Computed values

Li$_8$O$_2$Br$_3$Cl (Amm2) | HSE06 | cell volume V: 408.8 Å³ | number of formula units Z: 2
LuSbO$_3$ (R3m) | HSE06 | cell volume V (hexagonal axes, 15 atoms): 255.2 Å³
Pb5Ge3O11 (P3) | PBE+D3 | cell volume V: 999.2 Å³ | number of atoms in the cell: 57
NaVOH$_3$ (P$\bar{1}$) | PBE (remark: not the ground state) | cell volume V: 132.1 Å³ | number of atoms in the cell: 12 | volume per atom: 11.01 Å³